DFT results

| Formula | Space group | Theory | Minimum direct energy gap less the fundamental gap with the dielectric-dependent hybrid DD-r²SCANH [eV] |
|---|---|---|---|
| YBO3 | Pnma | DD-r²SCANH with spin-orbit coupling | 0.02 |
| monoclinic Y5ScN6 (yttrium scandium nitride) | C2/m | DD-r²SCANH with spin-orbit coupling | 0.45 |